Task: estimate the rev-vdW-DF2 result for CdMg2Se4Sn (space group Pmm2).
Answer: cell volume V (Z = 1) 220.9 Å³

Task: estimate the MACE-MPA-0 (machine-learned potential) result for Al2Co3Ta (space group P4/mmm).
Answer: cell volume V (6 atoms) 75.18 Å³